DFT results

non-crystalline TiO₂-Bi₂O₃ (molar ratio 67.5:32.5) by r2SCAN+rVV10 (remark: a learned potential made the glass) => vibrational contribution to the entropy at 300 K 2.75 k_B per atom, zero-point energy (ZPE) 62.4 meV atom⁻¹
MnPd₆Sn (space group P4/mmm) by r²SCAN => E_hull 13 meV atom⁻¹, cohesive energy (E_coh) 4.31 eV atom⁻¹, N(E_F) 0.63 per eV per atom, unrenormalised electronic heat capacity coefficient 11.84 mJ/(mol K²), mass per unit volume 10.92 g cm⁻³, spin-orbit-corrected formation energy per atom -0.415 eV atom⁻¹